First-principles data

Formula; Symmetry; System; expt.; Method; Calculated Eg [eV]
Y2ScIrIn3Sn2; Amm2; -; -; HSE06 hybrid DFT; 0.00
boron nitride (BN); P63mc; start: r²SCAN; BN (h-BN, P63/mmc): band gap = 5.97 eV (approximate); GW (G0W0 from r2SCAN); 7.73